Cs$_3$Sr$_2$PaS$_6$ [C2/m] / r2SCAN+rVV10 / volume of the conventional unit cell: 754.3 Å³ / number of atoms in the cell: 24 / volume per atom: 31.43 Å³
K$_2$NpSe$_3$ [C2/m] / r2SCAN+rVV10 / volume of the conventional unit cell: 729.8 Å³ / number of formula units Z: 4 / volume per atom: 30.41 Å³
CaHf$_2$N$_2$Se$_2$ [R-3m] / PBE / volume of the conventional unit cell (hexagonal axes, Z = 3): 371.5 Å³
ZnBeTe$_2$ [I-42d] / r2SCAN / volume of the conventional unit cell (16 atoms): 406.7 Å³
Ti$_3$PdPt$_2$Ge$_2$Si [Amm2] / PBEsol / volume of the conventional unit cell (Z = 2): 270.6 Å³
Zr$_3$Co$_2$CuSn$_3$ [Imm2] / r2SCAN / volume of the conventional unit cell (Z = 2): 348.8 Å³
VCo2Pb [Fm-3m] / LDA / volume of the conventional unit cell: 212.0 Å³ / number of atoms in the cell: 16
GeN [Pnnm] / LDA / volume of the conventional unit cell (8 atoms): 114.9 Å³
Ga7P2Bi3Sb2 [R3m] / PET-MAD-S 1.6 (machine-learned potential) / volume of the conventional unit cell (hexagonal axes, Z = 3): 1159 Å³
LiFeN [Pmn2$_1$] / SevenNet-0 (machine-learned potential) / volume of the conventional unit cell: 55.53 Å³ / number of formula units Z: 2
MgIn$_2$GeN$_4$ [I-42m] / SevenNet-l3i5 (machine-learned potential) / volume of the conventional unit cell: 224.3 Å³ / number of atoms in the cell: 16 / volume per atom: 14.02 Å³
La$_2$NiGa [Amm2] / OFR2 / volume of the conventional unit cell: 193.8 Å³ / number of formula units Z: 2
CuCo$_3$ [P-6m2] / PBE / volume of the conventional unit cell (4 atoms): 44.46 Å³
HfPt$_3$Zn$_2$ [P4/mmm] / PBEsol / volume of the conventional unit cell: 90.17 Å³ / number of formula units Z: 1
WSiO$_4$ [I4$_1$md] / r2SCAN / volume of the conventional unit cell: 225.7 Å³ / number of atoms in the cell: 24
Mg2La2Au2Si3Ge [C2] / r2SCAN+SOC / volume of the conventional unit cell: 403.4 Å³ / number of formula units Z: 2
Cs$_2$KMnF$_6$ [I4/mmm] / r2SCAN+U / volume of the conventional unit cell: 369.6 Å³ / number of formula units Z: 2
TlCrOF$_2$ [P4/mmm] / r2SCAN / volume of the conventional unit cell (5 atoms): 64.70 Å³
SbPO$_5$ [Cc] / PBE / volume of the conventional unit cell: 490.3 Å³ / number of formula units Z: 4
Co$_2$Ag$_5$Al [P4mm] / EAM (force field) / volume of the conventional unit cell: 124.7 Å³ / number of atoms in the cell: 8 / volume per atom: 15.59 Å³
Ba$_3$SrPBr$_5$ [Imm2] / PBEsol / volume of the conventional unit cell (Z = 2): 735.0 Å³
Nb$_6$PdGa [Pm-3] / r2SCAN / volume of the conventional unit cell: 138.1 Å³ / number of atoms in the cell: 8
Cs4Ge(P2Se6)2 [Pca21] / PBEsol (remark: it relaxed far from the starting structure) / volume of the conventional unit cell (84 atoms): 2678 Å³
Bi2SeS2 [Pnma] / r2SCAN+rVV10 / volume of the conventional unit cell (20 atoms): 532.4 Å³
CaAg$_3$Ga$_3$ [P2$_1$/m] / SevenNet-l3i5 (machine-learned potential) / volume of the conventional unit cell (Z = 2): 272.4 Å³ / volume per atom: 19.46 Å³
Th$_5$PSe$_4$ [I4/mmm] / r2SCAN+rVV10 / volume of the conventional unit cell: 515.4 Å³ / number of formula units Z: 2
SrMgCdInSn [C2] / PBEsol / volume of the conventional unit cell: 268.6 Å³ / number of formula units Z: 2
Kr [Im-3m] / HSE06+D3 / volume of the conventional unit cell: 113.1 Å³ / number of atoms in the cell: 2 / volume per atom: 56.54 Å³
SrNiBi$_4$ [Pmma] / PBE / volume of the conventional unit cell (Z = 2): 355.9 Å³ / volume per atom: 29.66 Å³
NdGd$_2$AlO$_6$ [Cmc2$_1$] / PBE+U / volume of the conventional unit cell: 571.6 Å³ / number of atoms in the cell: 40
RbBaRhF$_6$ [F-43m] / r2SCAN / volume of the conventional unit cell (36 atoms): 560.4 Å³ / volume per atom: 15.57 Å³
orthorhombic BaBr$_2$ / HSE06+D3 / volume of the conventional unit cell (Z = 4): 392.6 Å³